Simulation summary

crystal & symmetry & method & result \\
\hline
NbZnPt2 & P4/mmm & TM & cell volume V 60.99 Å³; number of formula units Z 1 \\
monoclinic Ba$_4$AgP & P2/m, No. 10 & r²SCAN & volume of the conventional unit cell (Z = 1) 306.7 Å³ \\